{"compound": "OsTe2", "space_group": "Pa-3", "method": "RPBE", "volume of the conventional unit cell [Å³]": 275.5, "number of atoms in the cell": 12}
{"compound": "Gd3Cu8Pb4", "space_group": "P63mc", "method": "PBE+U", "unit cell volume (30 atoms) [Å³]": 588.3}
{"compound": "Ti₂RuCu", "space_group": "P4/mmm, no. 123", "method": "PBEsol", "unit cell volume [Å³]": 56.26, "number of atoms in the cell": 4}
{"compound": "Cu₂ScInS₃Te", "space_group": "P1, no. 1", "method": "r2SCAN+SOC", "volume of the unit cell (Z = 1) [Å³]": 180.7}
{"compound": "RbTaN₂", "space_group": "Pna2₁, no. 33", "method": "r2SCAN", "volume of the conventional unit cell (16 atoms) [Å³]": 316.8}
{"compound": "LaCuAsH", "space_group": "P3m1", "method": "PBE", "unit-cell volume (Z = 1) [Å³]": 66.76}
{"compound": "WCrSi4C6", "space_group": "P3m1", "method": "r2SCAN", "unit cell volume [Å³]": 131.6, "number of formula units Z": 1}
{"compound": "Hg₄Se₃S₅O₂₈", "space_group": "P1, no. 1", "method": "HSE06+D3", "volume of the unit cell (40 atoms) [Å³]": 610.4, "volume per atom [Å³]": 15.26}
{"compound": "PrCoO3", "space_group": "R-3c", "method": "r2SCAN", "cell volume (hexagonal axes) [Å³]": 325.2, "number of atoms in the cell": 30}
{"compound": "Ba3Zn2P4", "space_group": "C2/m", "method": "vdW-DF3-opt2", "cell volume V [Å³]": 457.8, "number of atoms in the cell": 18}
{"compound": "BaWPO₆", "space_group": "P312, no. 149", "method": "r2SCAN", "volume of the unit cell (9 atoms) [Å³]": 124.1}
{"compound": "SrCu₃Ge₂", "space_group": "C2/m, no. 12", "method": "r2SCAN", "unit cell volume (24 atoms) [Å³]": 423.7}
{"compound": "TmFe6Co6C6", "space_group": "R-3m", "method": "PBE", "unit cell volume (hexagonal axes, 57 atoms) [Å³]": 540.4}
{"compound": "NaPSSe₂", "space_group": "Immm, no. 71", "method": "PET-OMAD-S (machine-learned potential)", "cell volume [Å³]": 511.8, "number of atoms in the cell": 20, "volume per atom [Å³]": 25.59}
{"compound": "GaAl₄P₅", "space_group": "Imm2, no. 44", "method": "HSE06", "volume of the unit cell [Å³]": 410.6, "number of formula units Z": 2, "volume per atom [Å³]": 20.53}
{"compound": "KBH4", "space_group": "P42/nmc", "method": "r2SCAN+D3", "volume of the conventional unit cell [Å³]": 139.0, "number of formula units Z": 2}
{"compound": "Li12LaMg16", "space_group": "I-43m", "method": "r2SCAN", "unit cell volume [Å³]": 1261, "number of atoms in the cell": 58}
{"compound": "SnSi₂O₆", "space_group": "C222, no. 21", "method": "PBEsol", "unit cell volume [Å³]": 292.7, "number of formula units Z": 2}
{"compound": "Zr₃HfCN₃", "space_group": "P4/mmm, no. 123", "method": "r2SCAN", "cell volume [Å³]": 97.41, "number of formula units Z": 1, "volume per atom [Å³]": 12.18}
{"compound": "Ru2CuAl", "space_group": "P4/mmm", "method": "PBEsol", "cell volume V [Å³]": 51.07, "number of atoms in the cell": 4}
{"compound": "Ir₂Pd₃", "space_group": "Immm, no. 71", "method": "PBEsol", "cell volume V (Z = 2) [Å³]": 142.8}
{"compound": "CaCu5-type YCu₅", "space_group": "P6/mmm, no. 191", "method": "r2SCAN", "volume of the unit cell (6 atoms) [Å³]": 87.24}
{"compound": "Ba2LaAg2", "space_group": "C2/m", "method": "r2SCAN", "unit-cell volume [Å³]": 2938, "number of formula units Z": 16, "volume per atom [Å³]": 36.73}
{"compound": "HfCoNiIn", "space_group": "F-43m", "method": "r2SCAN", "unit cell volume [Å³]": 245.2, "number of atoms in the cell": 16}